Computed values

* NaKP$_{3}$ in Fmmm: r²SCAN+rVV10 magnetic moment 0.00 μB per formula unit
* Zn2WO4 in C2/c: r²SCAN+U total spin moment 0.00 μB per formula unit
* CrHf$_{3}$N$_{4}$ in C2/m: DFT (PBEsol) (remark: another spin order may be lower) magnetic moment 0.81 μB/formula unit
* Fe$_{8}$Mn in R$\bar{3}$: r2SCAN meta-GGA (remark: the magnetic order is undecided) magnetic moment 24.86 μB/formula unit
* TaO$_{2}$F in Pmma: r²SCAN+rVV10 total spin moment 0.00 μB per formula unit
* Si$_{3}$PCl in Pmn2$_{1}$: vdW-DF-cx total spin moment 0.00 μB/formula unit
* Tl9Te7 in I4/m: r²SCAN+rVV10 net magnetic moment 0.00 μB per formula unit
* MnN$_{2}$ in Fd$\bar{3}$m: r2SCAN meta-GGA magnetic moment 0.00 μB/formula unit
* Lu$_{4}$Ba$_{3}$O$_{9}$ in R32: r2SCAN meta-GGA magnetic moment 0.00 μB/formula unit
* NiCo$_{5}$ in Cmmm: HSE06 hybrid DFT total spin moment per formula unit 10.17 μB
* CuNi$_{3}$Li$_{2}$B$_{3}$ in C222: r2SCAN meta-GGA magnetic moment 0.00 μB per formula unit
* Os$_{4}$LaCsP$_{4}$ in P4/mmm: DFT (PBE) total spin moment 0.00 μB/formula unit